DFT results

Crystal	Space group	Case	Functional	Remark	Result
C22H16Cd2N6O8	P-1, No. 2	-	r2SCAN+rVV10	-	C11 35.4 GPa; C12 10.9 GPa; C13 30.6 GPa; C22 21.0 GPa; C23 12.1 GPa; C33 79.5 GPa
B2Fe2Nb	I4/mmm, No. 139	-	r2SCAN	-	net magnetization 0.00 Bohr magnetons per atom
BaSe3Ti	P63/mmc, No. 194	CB electrons	r2SCAN+SOC	The undoped crystal's own electrons and holes change the coefficient by 10 μV/K or more up to 10²⁰ per cm³ at 300 K, up to 10²¹ at 600 K and up to 10²¹ at 900 K, and the second set's often at heavier doping and lower temperature too. Those values, of which some even have their sign reversed, hang on the overlap, and on giving electrons and holes the same relaxation time. r2SCAN can close a real gap. HSE06 gives these bands no gap	Seebeck coefficient at 600 K and a carrier concentration of 1e+18 cm⁻³ -14 μV/K; Seebeck coefficient at 600 K and a carrier concentration of 1e+19 cm⁻³ -14 μV/K; Seebeck coefficient at 600 K and a carrier concentration of 1e+20 cm⁻³ -19 μV/K; Seebeck coefficient at 600 K and a carrier concentration of 1e+21 cm⁻³ -23 μV/K
Br6Cs2Se	Fm-3m, No. 225	-	r2SCAN+rVV10	-	electron effective mass for density of states calculations 1.0 m_0; Nc at 300 K 2.6e+19 cm^-3; spacing of the two lowest CBs 1.09 eV; mh* 1.7 m_0; density of states effective mass of holes 6.7 m_0; valence band effective density of states Nv at 300 K 4.4e+20 cm^-3
Rb2TlI3	Immm	+1.5% biaxial strain in the (001) plane, other dimensions held	PBEsol	-	ΔE vs. the undeformed cell 1.779 meV per atom; mean in-plane stress (negative in compression) 0.412 GPa
Mn6FeCo	P4/mmm	-	r2SCAN+DMFT at 600 K with a fixed double counting	-	visible light transmittance of a 10 nm metal film (DMFT) 17 %; paramagnetic gap from the DMFT optics calculation 0.0 eV; DMFT optical spectral weight below 0.5 eV relative to band theory 57 %; α_DMFT(λ = 5000 nm) 34.2 per μm; reflectance at a wavelength of 5000 nm from dynamical mean-field theory 87 %; share of incident solar energy absorbed by a flat surface in DMFT 29.8 %
Gd2O6W	P212121, No. 19	migration of the Gd interstitial, ion charge: 3, path: the easiest	r2SCAN on a learned potential's paths	-	migration barrier 0.47 eV
AuGaV6	C2/m, No. 12	-	r2SCAN	-	electronic density of states N(EF) with SO coupling 0.77 per eV per atom